Simulation summary

| compound | space group | system | method | result |
|---|---|---|---|---|
| SnO | Cmce | holes | r2SCAN with spin–orbit coupling | Seebeck coefficient at 300 K and a carrier concentration of 1e+18 cm⁻³ 546 uV/K; Seebeck coefficient at 300 K and a carrier concentration of 1e+19 cm⁻³ 351 uV/K; Seebeck coefficient at 300 K and a carrier concentration of 1e+20 cm⁻³ 175 uV/K; Seebeck coefficient at 300 K and a carrier concentration of 1e+21 cm⁻³ 62 uV/K |
| CrGeSe<sub>4</sub> | C2/m | - | r2SCAN+rVV10 | Cr–Se nearest-neighbor distance 2.49 Å; Ge–Se nearest-neighbor distance 2.54 Å |
| Ca2GaSbO6 | P21/c | - | r²SCAN | Ca-site V<sub>zz</sub> -2.43 ×10²¹ V/m²; Ca quadrupolar asymmetry parameter η<sub>Q</sub> 0.28; abs(C<sub>Q</sub>) for Ca 2.40 MHz; highest NQR transition frequency for Ca 0.510 MHz; Ga-site V<sub>zz</sub> -0.63 ×10²¹ V/m²; Ga quadrupolar asymmetry parameter η<sub>Q</sub> 0.32 |
| Mo<sub>2</sub>NiPt | Pmm2 | under 2 GPa pressure | r²SCAN | cell length a 2.681 Å; cell parameter along the b axis 4.345 Å; unit cell dimension c 4.818 Å; calculated density 13.18 g/cc; average nearest-neighbour interatomic distance 2.669 Å |